{"compound": "AlTh3H", "space_group": "Pm-3m", "method": "DFT (r2SCAN)", "total magnetic moment per atom [Bohr magnetons per atom]": 0.0}
{"compound": "Ni3Co2Pr", "space_group": "Pmma", "method": "DFT (r2SCAN)", "remark": "4f moments left out", "largest local moment [Bohr magnetons]": 1.75, "μ0M [T]": 0.59, "magnitude of the spin polarisation of the Fermi-level density of states [%]": 44}
{"compound": "TaS2", "space_group": "R-3m", "system": "isolated sheet, 3-layer", "method": "PBE+D3(BJ)", "cleavage energy Ecl [J m-2]": 0.6}
{"compound": "InPd", "space_group": "Pm-3m", "method": "DFT-PBEsol", "B0 [GPa]": 136}
{"compound": "RhRuZr2", "space_group": "Fm-3m", "method": "PBEsol with the coupling to phonons", "Sommerfeld coefficient [mJ/(mol K²)]": 12.26}
{"compound": "KAg", "space_group": "R-3m", "method": "r2SCAN+rVV10", "interlayer slip barrier per unit area [meV/Å²]": 0.28, "barrier height for layer gliding (at the higher-barrier gap where there are two) [meV/Å²]": 0.28}
{"compound": "rocksaline MoMgN2", "system": "at 12 gigapascals", "method": "DFT-PBEsol", "(V − V0)/V0 [%]": -4.092}
{"compound": "TlCu2VS4", "space_group": "P2", "method": "DFT (r2SCAN)", "volume per atom [Å3/atom]": 24}
{"compound": "Na–O pair in AlN", "method": "VASP (PBE+U)", "Et − Ev [eV]": 1.612, "capture barrier for holes [eV]": 0.665, "base-10 logarithm of the hole capture coefficient [cm³/s]": -9.57, "electron capture coefficient (radiative) [10⁻¹³ cm³/s]": 0.178}
{"compound": "Ag8S3O", "space_group": "F-43m", "method": "DFT-PBEsol", "average electron effective mass [m_0]": 0.38}
{"compound": "bcc Mo", "method": "PBE+SOC", "density of states within about 0.2 eV of the Fermi energy [states/eV per atom]": 0.609, "mean Fermi velocity ⟨vF⟩ [10⁵ m/s]": 8.032}
{"compound": "PdRb2Br4", "space_group": "P4/mmm", "system": "in the unit cell of K2PdBr4", "method": "DFT-PBEsol", "remark": "doubtful", "static dielectric constant": 5}